Within r2SCAN+rVV10 and r2SCAN, Sr2ZnSbAs in Cmc21, No. 36 (remark: signs depend on the cell's orientation) is found to have a piezoelectric stress constant (e15) of -0.04 C/m2, a piezoelectric stress constant (e24) of -0.47 C/m2, a piezoelectric stress constant (e31) of 0.00 C/m2, a piezoelectric stress constant (e32) of -0.63 C/m2 and a piezoelectric stress constant (e33) of 0.55 C/m2. HgCd4Te5 in R3m, No. 160 was studied in r2SCAN+rVV10 and r2SCAN (remark: signs depend on the cell's orientation), where its piezoelectric stress constant (e15) equals -0.05 C/m2, its piezoelectric stress constant (e22) equals -0.08 C/m2, its piezoelectric stress constant (e31) equals -0.05 C/m2 and its piezoelectric stress constant (e33) equals 0.11 C/m2. AgCu3In4Te8 in P1, No. 1 was studied in r2SCAN+rVV10 and r2SCAN (remark: signs depend on the cell's orientation), where its piezoelectric stress constant (e11) equals 0.00 C/m2, its piezoelectric stress constant (e12) equals 0.02 C/m2, its piezoelectric stress constant (e13) equals -0.02 C/m2, its piezoelectric stress constant (e14) equals -0.02 C/m2, its piezoelectric stress constant (e15) equals 0.00 C/m2 and its piezoelectric stress constant (e16) equals 0.00 C/m2. Ba2BiInS5 in Cmc21, No. 36 was studied in r2SCAN+rVV10 and r2SCAN (remark: signs depend on the cell's orientation), where its piezoelectric stress constant (e15) equals 0.44 C/m2, its piezoelectric stress constant (e24) equals 0.15 C/m2, its piezoelectric stress constant (e31) equals 0.05 C/m2, its piezoelectric stress constant (e32) equals 0.34 C/m2 and its piezoelectric stress constant (e33) equals -0.08 C/m2.